Computed values

SiH3AsH2 adsorbed on a Si–Ge dimer of the Si(100) surface under +2% strain
functional: PySCF (PBE-D3)
binding energy of the intact molecule: 0.943 eV
barrier to moving the hydrogen: 0.345 eV
binding energy of the split molecule: 2.41 eV
energy released on splitting: 1.47 eV

CH3SH on a Ge–Ge dimer of Ge(100) at +3% strain
functional: CCSD(T) embedded in MP2
binding energy of the intact molecule: 0.761 eV
barrier to moving the hydrogen: 0.180 eV
binding energy of the split molecule: 2.27 eV
energy released on splitting: 1.51 eV